First-principles data

Within LAK, NbRuBa2O6 (space group P4/mmm, tetragonal) is found to have a calculated band-gap energy of 0.0 eV.